DFT results

| compound | space group | theory | vibrational entropy (50 K) [J/(mol K)] | vibrational entropy (100 K) [J/(mol K)] | vibrational entropy (200 K) [J/(mol K)] | vibrational entropy (298 K) [J/(mol K)] | vibrational entropy (600 K) [J/(mol K)] | vibrational entropy (1000 K) [J/(mol K)] |
|---|---|---|---|---|---|---|---|---|
| Ba3Se2S | C2/c | r2SCAN+rVV10 | 40.8 | 109.8 | 201.6 | 259.2 | 362.4 | 438.6 |